DFT results

wurtzite AlN in P63mc, C on N's site next to Ga on Al's site by r2SCAN meta-GGA → transition level above valence band (+1/0) 0.25 eV, transition level above valence band (0/-1) 1.20 eV
trigonal CaMg2N2 in P-3m1, no. 164, Mg interstitial by DD-RSH-CAM (remark: further charges may be stable) → transition level above valence band (+2/+1) 3.62 eV, transition level below conduction band (+2/+1) 0.06 eV, transition level above valence band (+1/0) 3.66 eV, transition level below conduction band (+1/0) 0.01 eV
orthorhombic BaY2Te4 in Pnma, no. 62, vacant Te site, Wyckoff position 4c at (0.37, 0.25, 0.53) by DD-RSH-CAM (remark: further charges may be stable) → transition level above valence band (+2/+1) 1.48 eV, transition level below conduction band (+2/+1) 0.11 eV, transition level above valence band (+1/0) 1.56 eV, transition level below conduction band (+1/0) 0.03 eV
LaTmO3 in Pnma, interstitial La by r2SCAN with HSE06 band edges (remark: further charges may be stable; 4f levels left out) → transition level above valence band (+3/+1) 4.36 eV, transition level below conduction band (+3/+1) 2.09 eV, transition level above valence band (+1/0) 4.51 eV, transition level below conduction band (+1/0) 1.94 eV, transition level above valence band (0/-1) 4.70 eV, transition level below conduction band (0/-1) 1.75 eV
orthorhombic BaTiO3 in Amm2, no. 38, interstitial H by r2SCAN with HSE06 band edges (remark: further charges may be stable; By its imaginary polar vibration the perfect crystal would distort at 0 K, and these numbers are for the undistorted form) → transition level above valence band (+1/0) 3.50 eV
hexagonal Y3CuGeSe7 in P6_3, no. 173, Cu-on-Y antisite by DD-RSH-CAM (remark: further charges may be stable) → transition level above valence band (-1/-2) 1.61 eV, transition level below conduction band (-1/-2) 0.71 eV
α-PbO2-type SnO2, C-for-O substitution by HSE06 hybrid DFT (remark: further charges may be stable) → transition level above valence band (+4/+2) 2.08 eV, transition level below conduction band (+4/+2) 1.05 eV, transition level above valence band (+2/+1) 2.24 eV, transition level below conduction band (+2/+1) 0.89 eV, transition level above valence band (+1/0) 2.70 eV, transition level below conduction band (+1/0) 0.43 eV
triclinic Bi4(P2Se6)3 in P-1, no. 2, O-for-Se substitution, Wyckoff position 2i (0.17, 0.78, 0.3) by r2SCAN+rVV10 with HSE06 band edges → transition level above valence band (+1/0) 0.10 eV, transition level below conduction band (+1/0) 1.95 eV
quartz (SiO2) in P3_221, no. 154, C-for-O substitution adjacent to a Zr-for-Si substitution by r2SCAN meta-GGA (remark: C_O–Zr_Si(-1) has rearranged away from the named sites; C_O–Zr_Si(-2) has rearranged away from the named sites) → transition level above valence band (-1/-2) 4.13 eV
orthorhombic Mg2PN3 in Cmc2_1, no. 36, Li-for-Mg substitution by r2SCAN with HSE06 band edges (remark: further charges may be stable) → transition level above valence band (0/-1) 0.68 eV, transition level below conduction band (0/-1) 4.39 eV
stillwellite-type BaBPO5, F-for-O substitution, Wyckoff position 6c at (0.14, 0.57, 0.7) by HSE06 hybrid DFT (remark: further charges may be stable) → transition level above valence band (+1/-1) 4.38 eV, transition level below conduction band (+1/-1) 3.15 eV
hexagonal KNbS2 in P6_3/mmc, no. 194, Cl-for-S substitution by HSE06 hybrid DFT → transition level above valence band (+1/0) 0.79 eV, transition level below conduction band (+1/0) 0.49 eV
AuGeAs in C2, Te on As's site by r2SCAN with HSE06 band edges → transition level above valence band (+1/0) 0.45 eV, transition level below conduction band (+1/0) 0.00 eV
layered monoclinic GeSe2, vacant Se site, Wyckoff position 4e at (0.17, 0.02, 0.19) by r2SCAN+rVV10 with HSE06 band edges (remark: further charges may be stable) → transition level above valence band (+2/0) 0.30 eV, transition level below conduction band (+2/0) 2.14 eV, transition level above valence band (0/-1) 1.82 eV, transition level below conduction band (0/-1) 0.62 eV, transition level above valence band (-1/-2) 1.98 eV, transition level below conduction band (-1/-2) 0.46 eV
monoclinic HfO2 in P2_1/c, no. 14, C-for-O substitution adjacent to a Ta-for-Hf substitution by r2SCAN meta-GGA (remark: at or just beyond a band edge in HSE06) → transition level above valence band (-2/-3) 5.09 eV
monoclinic Sr5SeS4 in C2/m, no. 12, Se-on-S antisite, Wyckoff position 4i (0.4, 0, 0.1) by r2SCAN+rVV10 with HSE06 band edges → transition level above valence band (+1/0) 0.05 eV, transition level below conduction band (+1/0) 3.24 eV